DFT results

formula & space group & case & observed & theory & remark & result \\
\hline
LuScAs$_{2}$O$_{8}$ & I$\bar{4}$m2 & shear strain of +3% between the [001] and [100] directions & - & HSE06+BSE & doubtful & binding energy of the lowest direct exciton 0.663 eV; refractive index at 589 nm with excitons 1.975 \\
reidite (zirconium orthosilicate) & - & - & ZrSiO4 (zircon, I41/amd): refractive index = 1.96 & HSE06+BSE & - & binding energy of the lowest direct exciton 0.787 eV; energy of the lowest bright exciton 5.345 eV; refractive index at 589 nm with excitons 2.115 \\
YAlF$_{6}$ & Fm$\bar{3}$m & - & - & HSE06+BSE & - & binding energy of the lowest direct exciton 2.391 eV; energy of the lowest bright exciton 7.972 eV; refractive index at 589 nm with excitons 1.398 \\
C$_{2}$H$_{8}$N$_{2}$ & P2$_{1}$/c & P = 2 GPa & - & HSE06+BSE & - & binding energy of the lowest direct exciton 0.797 eV; energy of the lowest bright exciton 5.246 eV; refractive index at 589 nm with excitons 1.719 \\
Sc$_{2}$LuAlO$_{6}$ & R$\bar{3}$ & - & - & HSE06+BSE & doubtful & binding energy of the lowest direct exciton 0.883 eV; energy of the lowest bright exciton 5.530 eV; refractive index at 589 nm with excitons 2.079 \\
MgNb2O6 & P-31m & on the lattice of MgV2O6 & - & G0W0+BSE & - & binding energy of the lowest direct exciton 0.835 eV; energy of the lowest bright exciton 4.184 eV; refractive index at 589 nm with excitons 2.341 \\
scheelite-type lutetium orthovanadate & I4$_{1}$/a & uniaxial strain ∥ [110]: +3% & - & HSE06+BSE & doubtful & binding energy of the lowest direct exciton 0.903 eV; energy of the lowest bright exciton 3.449 eV \\
POF & P21 & +3.6% uniaxial strain along [001] & - & HSE06+BSE & - & binding energy of the lowest direct exciton 1.668 eV; energy of the lowest bright exciton 4.032 eV; refractive index at 589 nm with excitons 1.792 \\
cubic barium fluoride & Fm$\bar{3}$m & starting from the C2/m structure & refractive index = 1.47 (nominal over transparency range) & HSE06+BSE & - & binding energy of the lowest direct exciton 1.278 eV; energy of the lowest bright exciton 7.564 eV; refractive index at 589 nm with excitons 1.626 \\
BaCdH$_{2}$O$_{2}$F$_{2}$ & Pm & - & - & HSE06+BSE & - & binding energy of the lowest direct exciton 1.090 eV; energy of the lowest bright exciton 3.867 eV; refractive index at 589 nm with excitons 1.697 \\
BaTeF$_{6}$ & C2 & - & - & HSE06+BSE & - & binding energy of the lowest direct exciton 1.840 eV; energy of the lowest bright exciton 4.192 eV; refractive index at 589 nm with excitons 1.679 \\
CsPbGaCl$_{6}$ & P312 & keeping the CsPbInCl$_{6}$ lattice & - & HSE06+BSE & - & binding energy of the lowest direct exciton 1.491 eV; energy of the lowest bright exciton 3.439 eV; refractive index at 589 nm with excitons 1.900 \\
C$_{4}$H$_{5}$BrN$_{2}$O & P$\bar{1}$ & - & - & HSE06+BSE & - & binding energy of the lowest direct exciton 1.605 eV; energy of the lowest bright exciton 3.869 eV; refractive index at 589 nm with excitons 1.847 \\
hexagonal boron nitride & - & P = 8 GPa & BN (hexagonal, P63/mmc) at ambient pressure: exciton binding energy = 130 meV, refractive index = 1.8 & HSE06+BSE & - & binding energy of the lowest direct exciton 0.571 eV; refractive index at 589 nm with excitons 2.266 \\
Cs2AgScCl6 & Fm-3m & - & - & HSE06+BSE & - & binding energy of the lowest direct exciton 1.060 eV; energy of the lowest bright exciton 3.924 eV; refractive index at 589 nm with excitons 1.904 \\
CdSiF$_{6}$ & R$\bar{3}$ & - & - & G0W0+BSE & - & binding energy of the lowest direct exciton 1.865 eV; energy of the lowest bright exciton 8.326 eV; refractive index at 589 nm with excitons 1.410 \\